scandium aluminum titanium oxide ScAlTiO₅ (space group Pbam) by r2SCAN meta-GGA → magnetic moment 0.00 μB/formula unit
CsVCl₂F (space group C2/m) by r2SCAN+rVV10 → magnetic moment 0.00 μB/formula unit